* rhombohedral LaPdAg2In4 in R-3m, #166: r2SCAN meta-GGA electrons per atom (filled shells, La 5d) 2.2, band centre from the Fermi level (filled shells, La 5d) -1.84 eV, electrons per atom (filled shells, La 4f) 0.1, band centre from the Fermi level (filled shells, La 4f) -1.13 eV, electrons per atom (filled shells, Pd 4d) 9.4, band centre from the Fermi level (filled shells, Pd 4d) -3.15 eV
* orthorhombic V2Ru5Ge in Pbam, #55: r2SCAN meta-GGA electrons per atom (filled shells, Ge 4p) 2.9, band centre from the Fermi level (filled shells, Ge 4p) -4.49 eV